First-principles data

crystal & symmetry & theory & remark & result \\
\hline
GaIn$_3$N$_4$ & P$\bar{4}$3m, no. 215 & MACE-MPA-0 (machine-learned potential) & - & unit cell volume 119.2 Å³; number of formula units Z 1 \\
Pb$_5$Sn$_3$Ru & Amm2, no. 38 & r²SCAN & - & volume of the conventional unit cell (Z = 2) 496.2 Å³ \\
Ni3S4 & C2/m & PBEsol & - & cell volume V 192.3 Å³; number of formula units Z 2 \\
Li$_7$AsN$_4$ & P4$_2$/nmc, no. 137 & r²SCAN & - & cell volume V 217.0 Å³; number of atoms in the cell 24 \\
antifluorite dilithium selenide & Fm$\bar{3}$m, no. 225 & PBE & - & unit cell volume 216.8 Å³; number of formula units Z 4; volume per atom 18.07 Å³ \\
IrCuO$_2$ & R$\bar{3}$m, no. 166 & r²SCAN & - & unit cell volume (hexagonal axes, Z = 3) 146.6 Å³ \\
SrTiO3 & Amm2 & rigid-ion Morse (force field) & doubtful & volume of the conventional unit cell (Z = 2) 120.7 Å³; volume per atom 12.07 Å³ \\
LaBaTe$_2$ & R$\bar{3}$m, no. 166 & r2SCAN+rVV10 & - & volume of the unit cell (hexagonal axes, Z = 3) 452.2 Å³ \\
Mn2Ru & Fd-3m & r²SCAN & - & unit cell volume (Z = 8) 317.3 Å³ \\
AlInP$_2$ & P$\bar{4}$m2, no. 115 & PET-MAD-S 1.6 (machine-learned potential) & - & unit cell volume (4 atoms) 91.87 Å³ \\
Ge$_5$Te$_7$ & C2/m, no. 12 & r2SCAN+rVV10 & - & unit cell volume 687.4 Å³; number of formula units Z 2 \\
LaScO3 & R-3c & MACE-MPA-0 (machine-learned potential) & - & cell volume V (hexagonal axes) 404.6 Å³; number of formula units Z 6 \\